{"compound": "CuNbO3", "space_group": "#14", "system": "point defect V_O, 4e site (0.25, 0.62, 0.01)", "method": "HSE06", "remark": "further charges may be stable", "transition level above valence band (+2/0) [eV]": 1.29, "transition level below conduction band (+2/0) [eV]": 0.53}